{"compound": "tetragonal Nb₄V₁₂BeSiB₈", "space_group": "P4/mcc, #124", "method": "r2SCAN", "cell volume V (Z = 2) [Å³]": 585.5, "volume per atom [Å³]": 11.26}
{"compound": "Ni3V2O8", "space_group": "Cmce", "method": "r2SCANh", "conventional cell volume (Z = 4) [Å³]": 547.6, "volume per atom [Å³]": 10.53}
{"compound": "tetragonal Ti₃Ag₂Al", "space_group": "P4/mmm, #123", "method": "r2SCAN+rVV10", "volume of the conventional unit cell (Z = 1) [Å³]": 98.08}
{"compound": "SnO", "space_group": "Pmn21", "method": "LDA", "cell volume V [Å³]": 69.09, "number of atoms in the cell": 4}
{"compound": "rhombohedral In₃GaAlSb₅", "space_group": "R3m, #160", "method": "r2SCAN", "unit cell volume (hexagonal axes) [Å³]": 982.9, "number of atoms in the cell": 30}
{"compound": "spinel Si₃N₄", "method": "SevenNet-0+D3(BJ) (machine-learned potential)", "unit cell volume [Å³]": 465.0, "number of atoms in the cell": 56}
{"compound": "tetragonal LiZn₂GaS₄", "space_group": "I4̄2m, #121", "method": "PBEsol", "unit cell volume (16 atoms) [Å³]": 309.0}
{"compound": "tetragonal Pt₅AlGe", "space_group": "P4/mmm, #123", "method": "PBEsol", "unit-cell volume (Z = 1) [Å³]": 107.5}
{"compound": "orthorhombic ZrNbN₂", "space_group": "Imma, #74", "method": "r2SCAN", "cell volume (Z = 8) [Å³]": 363.9}
{"compound": "chalcopyrite CuInS₂", "method": "r2SCAN+rVV10", "unit-cell volume [Å³]": 335.0, "number of formula units Z": 4}
{"compound": "LaAu2Al", "space_group": "R-3m", "method": "HSE06", "conventional cell volume (hexagonal axes, Z = 3) [Å³]": 273.1}
{"compound": "tetragonal La₂MoO₆", "space_group": "I4₁/acd, #142", "method": "r2SCAN", "unit cell volume (72 atoms) [Å³]": 1081, "volume per atom [Å³]": 15.01}
{"compound": "hexagonal Mg₃Ni₂PdGa₃", "space_group": "P6̄, #174", "method": "PBEsol", "volume of the unit cell [Å³]": 133.7, "number of atoms in the cell": 9}
{"compound": "tetragonal Zr₄H₅", "space_group": "P4̄2m, #111", "method": "PET-OMat-S (machine-learned potential)", "unit-cell volume [Å³]": 106.6, "number of formula units Z": 1}
{"compound": "zinc-blende CdTe", "method": "LDA+U", "cell volume V [Å³]": 265.0, "number of atoms in the cell": 8, "volume per atom [Å³]": 33.12}
{"compound": "tetragonal GdIrSi₃", "space_group": "I4mm, #107", "method": "r2SCAN", "unit cell volume (10 atoms) [Å³]": 171.9}